Computed values

Q: What does r2SCAN give for Y4GaSbS9 (Aea2)?
A: The hole mass (along a) is 1.9 m_e, the hole mass (along b) is 2.5 m_e and the hole mass (along c) is 6.9 m_e.

Q: What does r²SCAN+rVV10 give for Na3GdI2Br4 (C2)?
A: The hole mass (along [101]) is 0.45 m_e, the hole mass (along [10−1]) is 19 m_e and the hole mass (along b) is 32 m_e.